{"compound": "LiCu2AsSe4", "space_group": "I-42m, tetragonal", "method": "r2SCAN", "distance to the convex hull [meV per atom]": 11, "cohesive energy [eV atom⁻¹]": 3.20, "ρ_calc [g/cm³]": 4.91}
{"compound": "C15H11F3N2O2Pd", "space_group": "Cc", "method": "r2SCAN+rVV10", "distance to the convex hull [meV per atom]": 303, "cohesive energy [eV atom⁻¹]": 5.12, "ρ_calc [g/cm³]": 1.95}